DFT results

tetragonal LuAg2GaS4 in I-4 was studied in r2SCAN meta-GGA, where its cell volume V (16 atoms) equals 378.0 Å³.

tetragonal ZrTi2GeO8 in I-4 was studied in PBEsol0, where its cell volume V (Z = 2) equals 233.0 Å³ and its volume per atom equals 9.710 Å³.

Within r2SCAN meta-GGA, tetragonal Cu2NiGe in I4/mmm is found to have a cell volume V of 94.72 Å³ and a number of atoms in the cell of 8.

hexagonal Pd2S in P63/mmc was studied in DFT (PBEsol), where its cell volume V equals 92.56 Å³ and its number of atoms in the cell equals 6.

Within PET-MAD-S 1.6 (machine-learned potential), monoclinic PdZnP4 in Pc is found to have a cell volume V of 204.3 Å³ and a number of atoms in the cell of 12.

Within PET-OMat-S (machine-learned potential), trigonal Ga2AlNAs2 in P3m1 is found to have a cell volume V of 233.6 Å³ and a number of formula units Z of 2.

trigonal KMn2ScS4 in P-3m1 was studied in r2SCAN meta-GGA, where its cell volume V (8 atoms) equals 178.2 Å³.

Within r²SCAN+rVV10, InCrF3 in P3121 is found to have a cell volume V of 223.5 Å³ and a number of formula units Z of 3.

orthorhombic ZrHfO4 in Pmmn was studied in DFT-LDA, where its cell volume V (12 atoms) equals 128.0 Å³.

D022 VAl3 in I4/mmm was studied in r2SCAN meta-GGA, where its cell volume V (8 atoms) equals 115.5 Å³ and its volume per atom equals 14.44 Å³.

trigonal Al2PAs in P3m1 was studied in DFT-LDA, where its cell volume V (12 atoms) equals 253.6 Å³ and its volume per atom equals 21.14 Å³.

cubic magnesium telluride in F-43m was studied in HSE06 hybrid DFT, where its cell volume V equals 270.3 Å³, its number of formula units Z equals 4 and its volume per atom equals 33.79 Å³.

rhombohedral FeCo2Ni in R-3m was studied in EAM (force field), where its cell volume V (hexagonal axes) equals 133.8 Å³, its number of formula units Z equals 3 and its volume per atom equals 11.15 Å³.

Within HSE06 hybrid DFT, orthorhombic Au7Cu in Fmmm is found to have a cell volume V of 543.1 Å³ and a number of formula units Z of 4.

cubic ZnCu2Ge in Fm-3m was studied in r2SCAN meta-GGA, where its cell volume V (16 atoms) equals 214.1 Å³.

Within HSE06 hybrid DFT, ScNbO4 in C2/m is found to have a cell volume V (Z = 4) of 326.4 Å³.

Within r2SCAN meta-GGA, AlHfBO5 in C2/c is found to have a cell volume V of 284.8 Å³ and a number of atoms in the cell of 32.

tetragonal Sr2Au2Sb in P4/mbm was studied in PET-MAD-S 1.6 (machine-learned potential), where its cell volume V equals 277.8 Å³, its number of formula units Z equals 2 and its volume per atom equals 27.78 Å³.

Within HSE06 hybrid DFT, monoclinic TlCu9MgMnSb4S13 in C2 is found to have a cell volume V (58 atoms) of 1217 Å³ and a volume per atom of 20.98 Å³.

Within Stillinger-Weber (force field), Hg6SeS2Te3 in P31m is found to have a cell volume V (12 atoms) of 355.6 Å³ and a volume per atom of 29.63 Å³.

Within r2SCAN meta-GGA, orthorhombic Si7C in Pmm2 is found to have a cell volume V (Z = 1) of 138.1 Å³.

trigonal germanium diiodide in P3m1 was studied in DFT-LDA, where its cell volume V equals 302.2 Å³ and its number of formula units Z equals 3.

Within PBE0, half-Heusler MnIrSn is found to have a cell volume V (Z = 4) of 234.7 Å³.

Within r²SCAN+rVV10, triclinic C5H4Br13Cu5N in P-1 is found to have a cell volume V of 1164 Å³ and a number of formula units Z of 2.

trigonal RbKTcCl6 in P-31c was studied in r²SCAN+rVV10, where its cell volume V (18 atoms) equals 560.7 Å³.

Within GFN1-xTB (tight binding), trigonal InGa2BAs4 in P3m1 is found to have a cell volume V (8 atoms) of 172.3 Å³.

tetragonal CaTiPt2Ga in I-4m2 was studied in DFT-LDA, where its cell volume V (Z = 2) equals 182.8 Å³.

Within PET-MAD-S 1.6 (machine-learned potential), TiVAl2 in I4/mmm is found to have a cell volume V (8 atoms) of 122.2 Å³.

Within rev-vdW-DF2, Au5Sb2 in R-3m is found to have a cell volume V (hexagonal axes, 21 atoms) of 457.4 Å³.

rhombohedral In3Ga2N5 in R3m was studied in DFT (PBEsol), where its cell volume V (hexagonal axes, 30 atoms) equals 414.8 Å³ and its volume per atom equals 13.83 Å³.

Within WC, orthorhombic LaMgZn2 in Amm2 is found to have a cell volume V of 176.7 Å³ and a number of atoms in the cell of 8.

Within HSE06 hybrid DFT, tetragonal CaBiO2I in I4mm is found to have a cell volume V (10 atoms) of 215.9 Å³.